At the r2SCAN+rVV10 level, Rb2SnOSe2 (C2/m) shows a density of 4.04 g/cm3, an energy above the convex hull of competing phases of 99 meV/atom and an atomization energy per atom of 3.53 eV per atom.
According to r2SCAN+rVV10, CsKPt (P6₃/mmc, #194) has a rigidity modulus of 11 GPa and a Young's modulus E of 28 GPa.
According to r²SCAN, As₂RbTa (R3̄m, #166) has a density of 6.97 g/cm3, an energy above the convex hull of competing phases of 112 meV/atom, an atomization energy per atom of 4.10 eV per atom and a Fermi-level density of states of 0.25 per eV per atom.
According to r²SCAN, BCaH₅ (R3, #146) has a net magnetic moment μ of 0.00 μB/atom.
At the revPBE level, the (11-20) surface of hcp Ir (P63/mmc) (8.3 Å film) (remark: doubtful: it includes the strain energy of another functional's geometry) shows a specific surface energy of 2.56 J m-2.
According to r²SCAN, Ce₂O₂S (P3̄m1, #164) has a maximum on-site magnetic moment of 0.90 μB.
According to GGA-PBEsol, SSeZn₂ (Pmn2₁, #31) has a frequency of the lowest Γ-point optical mode (negative values denote imaginary frequencies) of 54.81 1/cm, a mean electronic dielectric constant ε_∞ of 6.642 and an orientationally averaged refractive index in the long-wavelength limit of 2.577.
At the r²SCAN level, Cu₂O₇PV (Cm, #8) shows an energy by which FM order is favored over the best competing order of -9 meV per magnetic atom.
At the GGA-PBE level, a sheet of Zr3VS8 shows a calculated band-gap energy of 0.00 eV.
At the r²SCAN level, Mg₂Pd₄SiSn (R3̄m, #166) shows a photon-energy span of the optically clear window above the lowest-lying plasmon mode of 0.00 eV, a width of the photon-energy interval showing hyperbolic behaviour of 0.00 eV, a C* (CIE L*C*h) of 37, a color coordinate L* of 69, an a* (redness/greenness) of 34 and a CIE 1976 colour parameter b* of 15.
According to GGA-PBEsol, BaCdSi (P6̄m2, #187) has a density of 5.35 g/cm3 and a Fermi-level density of states of 0.40 per eV per atom.
According to r2SCAN+U, Ba₂MoNaO₆ (R3m, #160) has a density of 5.56 g/cm3, an energy above the convex hull of competing phases of 73 meV/atom and a Fermi-level density of states of 0.26 per eV per atom.